DFT results

antifluorite K2Te
functional: r2SCAN+D3
volume of the conventional unit cell (12 atoms): 533.2 Å³